{"formula": "amorphous silicon boron oxynitride (B/(Si+B) = 0.4, N/(N+O) = 0.59)", "xc": "r2SCAN with HSE06's shift", "remark": "a learned potential made the glass", "calculated Tauc gap [eV]": 4.686, "optical constant n at 633 nm": 1.775}
{"formula": "amorphous silicon aluminum oxynitride (Al/(Si+Al) = 0.18, N/(N+O) = 0.73)", "xc": "r2SCAN with HSE06's shift", "remark": "a learned potential made the glass", "calculated Tauc gap [eV]": 4.892, "optical constant n at 633 nm": 1.911}
{"formula": "amorphous Si0.68Zr0.17Al0.15O1.93", "xc": "r2SCAN with HSE06's shift", "remark": "a learned potential made the glass", "calculated Tauc gap [eV]": 5.997, "optical constant n at 633 nm": 1.592}
{"formula": "amorphous Si0.38Al0.37P0.25O1.94", "xc": "r2SCAN with HSE06's shift", "remark": "a learned potential made the glass", "calculated Tauc gap [eV]": 7.147, "optical constant n at 633 nm": 1.500}
{"formula": "amorphous Ta0.43Y0.35Hf0.22O2.04", "xc": "r2SCAN with HSE06's shift", "remark": "a learned potential made the glass", "calculated Tauc gap [eV]": 4.907, "optical constant n at 633 nm": 2.079}
{"formula": "amorphous Zr0.52Ta0.38Al0.1O2.14", "xc": "r2SCAN with HSE06's shift", "remark": "a learned potential made the glass", "calculated Tauc gap [eV]": 4.918, "optical constant n at 633 nm": 2.121}
{"formula": "amorphous silicon boron oxynitride (B/(Si+B) = 0.48, N/(N+O) = 0.37)", "xc": "r2SCAN with HSE06's shift", "remark": "a learned potential made the glass", "calculated Tauc gap [eV]": 5.496, "optical constant n at 633 nm": 1.616}
{"formula": "amorphous Ta81Hf13Ge6 oxide", "xc": "r2SCAN with HSE06's shift", "remark": "a learned potential made the glass", "calculated Tauc gap [eV]": 4.691, "optical constant n at 633 nm": 2.080}
{"formula": "amorphous Ge24Sn8Te68", "xc": "r2SCAN with HSE06's shift", "remark": "a learned potential made the glass; this method failed a lab check: Tauc gap, between like materials", "calculated Tauc gap [eV]": 0.387}
{"formula": "amorphous aluminum magnesium boron oxynitride (Mg/(Al+Mg+B) = 0.23, B/(Al+Mg+B) = 0.09, N/(N+O) = 0.09)", "xc": "r2SCAN with HSE06's shift", "remark": "a learned potential made the glass", "calculated Tauc gap [eV]": 4.996, "optical constant n at 633 nm": 1.683}
{"formula": "amorphous silicon zirconium oxynitride (Zr/(Si+Zr) = 0.17, N/(N+O) = 0.16)", "xc": "r2SCAN with HSE06's shift", "remark": "a learned potential made the glass", "calculated Tauc gap [eV]": 4.491, "optical constant n at 633 nm": 1.676}
{"formula": "amorphous Si0.79Li0.21O1.68", "xc": "r2SCAN with HSE06's shift", "remark": "a learned potential made the glass", "calculated Tauc gap [eV]": 7.302, "optical constant n at 633 nm": 1.499}
{"formula": "amorphous Si72Ca22P6 oxide", "xc": "r2SCAN with HSE06's shift", "remark": "a learned potential made the glass", "calculated Tauc gap [eV]": 6.954, "optical constant n at 633 nm": 1.544}
{"formula": "amorphous Hf57Si23Ti13Al7 oxide", "xc": "r2SCAN with HSE06's shift", "remark": "a learned potential made the glass", "calculated Tauc gap [eV]": 4.459, "optical constant n at 633 nm": 1.945}
{"formula": "amorphous Si82Zr18 oxide", "xc": "r2SCAN with HSE06's shift", "remark": "a learned potential made the glass", "calculated Tauc gap [eV]": 6.054, "optical constant n at 633 nm": 1.563}
{"formula": "amorphous Si54Al22B17P7 oxide", "xc": "r2SCAN with HSE06's shift", "remark": "a learned potential made the glass", "calculated Tauc gap [eV]": 7.019, "optical constant n at 633 nm": 1.482}
{"formula": "amorphous Si66Y27Mg7 oxynitride with 30% N", "xc": "r2SCAN with HSE06's shift", "remark": "a learned potential made the glass", "calculated Tauc gap [eV]": 5.107, "optical constant n at 633 nm": 1.806}
{"formula": "amorphous Al0.61La0.28Zr0.11O1.56", "xc": "r2SCAN with HSE06's shift", "remark": "a learned potential made the glass", "calculated Tauc gap [eV]": 5.780, "optical constant n at 633 nm": 1.849}
{"formula": "amorphous Hf0.55Y0.4Ba0.05O1.75", "xc": "r2SCAN with HSE06's shift", "remark": "a learned potential made the glass", "calculated Tauc gap [eV]": 5.447, "optical constant n at 633 nm": 2.023}
{"formula": "amorphous silicon boron yttrium oxynitride (B/(Si+B+Y) = 0.21, Y/(Si+B+Y) = 0.08, N/(N+O) = 0.64)", "xc": "r2SCAN with HSE06's shift", "remark": "a learned potential made the glass", "calculated Tauc gap [eV]": 4.755, "optical constant n at 633 nm": 1.865}
{"formula": "amorphous Si0.68Al0.19Ge0.13O1.91", "xc": "r2SCAN with HSE06's shift", "remark": "a learned potential made the glass", "calculated Tauc gap [eV]": 6.32, "optical constant n at 633 nm": 1.499}
{"formula": "amorphous lanthanum hafnium zirconium oxynitride (Hf/(La+Hf+Zr) = 0.39, Zr/(La+Hf+Zr) = 0.1, N/(N+O) = 0.1)", "xc": "r2SCAN with HSE06's shift", "remark": "a learned potential made the glass", "calculated Tauc gap [eV]": 4.188, "optical constant n at 633 nm": 2.126}
{"formula": "amorphous silicon strontium oxynitride (Sr/(Si+Sr) = 0.06, N/(N+O) = 0.39)", "xc": "r2SCAN with HSE06's shift", "remark": "a learned potential made the glass", "calculated Tauc gap [eV]": 5.090, "optical constant n at 633 nm": 1.702}
{"formula": "amorphous Ge7Se86S7", "xc": "r2SCAN with HSE06's shift", "remark": "a learned potential made the glass; this method failed a lab check: Tauc gap, between like materials", "calculated Tauc gap [eV]": 1.532}